Within r2SCAN meta-GGA, a-SiO2/largely crystalline HfO2 with a dipole layer of mixed oxide, 50% Sr plus 50% V (remark: a learned potential made the glass) is found to have a threshold voltage shift ΔV_th of -0.648 V, an extra thickness of 3.030 Å and an energy per cation relative to the crystalline oxide of -0.946 eV.
Ta2WMo (space group P4/mmm) was studied in r2SCAN meta-GGA, where its compression modulus equals 249 GPa.